SeOF2 (P21/m) / vdW-DF3-opt1 / unit cell volume (8 atoms): 122.4 Å³
HfO₄Zr (P2₁/m, no. 11) / SevenNet-0 (machine-learned potential) / unit cell volume: 138.0 Å³ / number of atoms in the cell: 12
Li₂PPt (R3m, no. 160) / DFT-r2SCAN / unit cell volume (hexagonal axes): 176.5 Å³ / number of atoms in the cell: 12
AsHf₂Ni (P2₁/m, no. 11) / DFT-r2SCAN / unit cell volume (Z = 2): 136.3 Å³
SiC (Iba2) / MEAM (force field) / unit cell volume (16 atoms): 154.8 Å³
Ruddlesden–Popper Li₂Nb₂O₇Sr (I4/mmm, no. 139) / DFT-PBEsol / unit cell volume (24 atoms): 280.3 Å³
C₂Nb (P6/mmm, no. 191) / PET-MAD-S 1.6 (machine-learned potential) (remark: doubtful: it relaxed to a cell whose proportions differ from the given one's by over 8%) / unit cell volume (3 atoms): 25.84 Å³ / volume per atom: 8.614 Å³
GaHF4 (R3c) / r2SCAN+rVV10 / unit cell volume (hexagonal axes, Z = 18): 1104 Å³
Sc3MgCd4 (I4/mmm) / DFT-r2SCAN / unit cell volume (Z = 2): 341.3 Å³
Ir₂PtSi₄Ti (Pm, no. 6) / PET-MAD-S 1.6 (machine-learned potential) / unit cell volume: 119.8 Å³ / number of atoms in the cell: 8
Ag₂AuSrY₂ (I4mm, no. 107) / MACE-MPA-0 (machine-learned potential) / unit cell volume (Z = 4): 618.2 Å³
AgAu₂Bi₂In (P4̄m2, no. 115) / DFT-r2SCAN / unit cell volume: 152.4 Å³ / number of atoms in the cell: 6
Bi₂Ca₂O₅ (P2₁/m, no. 11) / DFT-HSE06 / unit cell volume (Z = 2): 329.8 Å³
InNaO (P4/mmm, no. 123) / CHGNet 0.3.0 (machine-learned potential) / unit cell volume: 53.12 Å³ / number of atoms in the cell: 3 / volume per atom: 17.71 Å³
Y2Zr2ZnCd3 (I4mm) / DFT-PBEsol / unit cell volume (16 atoms): 353.4 Å³
Mg2ZnO3 (P21/m) / r2SCAN+rVV10 / unit cell volume: 112.4 Å³ / number of atoms in the cell: 12
Be15SiB2C6 (Imm2) / DFT-r2SCAN / unit cell volume: 345.6 Å³ / number of atoms in the cell: 48
Cs₅HI₄ (I4, no. 79) / r2SCAN+rVV10 / unit cell volume: 1039 Å³ / number of atoms in the cell: 20
AlGeNd (I4₁md, no. 109) / revTPSS / unit cell volume: 260.8 Å³ / number of formula units Z: 4 / volume per atom: 21.73 Å³
O₇Si₂Ti₂ (Fdd2, no. 43) / r2SCAN+U / unit cell volume (Z = 8): 966.2 Å³
fcc Rh / r2SCAN+rVV10 / unit cell volume (4 atoms): 54.64 Å³
GeSb₂Ti₅ (I4/mcm, no. 140) / DFT-r2SCAN / unit cell volume (32 atoms): 561.3 Å³
Fe₃Ga₄Ru (P4/mmm, no. 123) / DFT-HSE06 (remark: doubtful: it relaxed to a cell whose proportions differ from the given one's by over 8%) / unit cell volume (Z = 1): 110.6 Å³
PdTe₅Y₆ (C2/m, no. 12) / r2SCAN+rVV10 / unit cell volume: 688.6 Å³ / number of atoms in the cell: 24
C₂Mo₃Nb (P3̄m1, no. 164) / DFT-r2SCAN / unit cell volume (12 atoms): 154.1 Å³ / volume per atom: 12.84 Å³
CuF₆K₂Tl (Fm3̄m, no. 225) / DFT-r2SCAN / unit cell volume (40 atoms): 647.2 Å³ / volume per atom: 16.18 Å³
MgBi2O6 (P-31m) / DFT-PBEsol / unit cell volume (Z = 1): 116.3 Å³
Mg₃SeTe₃Zn (R3m, no. 160) / DFT-PBE / unit cell volume (hexagonal axes): 751.4 Å³ / number of formula units Z: 3
AsSSc (Pnma, no. 62) / DFT-r2SCAN / unit cell volume (Z = 4): 218.5 Å³
AgCoGe₂Sn (P4̄2₁m, no. 113) / DFT-r2SCAN / unit cell volume (Z = 4): 348.6 Å³
Br₁₂GeHf₂Sn (C2/m, no. 12) / rev-vdW-DF2 / unit cell volume (32 atoms): 1025 Å³ / volume per atom: 32.04 Å³
C₄CaO₄ (I4₁/amd, no. 141) / CHGNet 0.3.0 (machine-learned potential) / unit cell volume: 496.4 Å³ / number of atoms in the cell: 36 / volume per atom: 13.79 Å³